First-principles data

ordered HfSnSe$_{2.5}$S$_{1.5}$ in No. 8 by r²SCAN+D3(BJ) -> average distance from S to its 3 nearest neighbors 2.568 angstrom, average distance from Se to its 3 nearest neighbors 2.680 angstrom